compound; space group; theory; remark; magnetic moment [μB per formula unit]
TaMoO4; P2/m, no. 10; r²SCAN+D3(BJ); another spin order may be lower; 3.0
Zr2C (dizirconium carbide); Pa-3, no. 205; DFT (PBE); -; 0.00